Calculations on CaRh$_{6}$Sn$_{3}$Si in P$\bar{6}$m2 with r2SCAN meta-GGA yield a resistivity–mean free path product along the worst axis of 25.4 ×10⁻¹⁶ Ω m².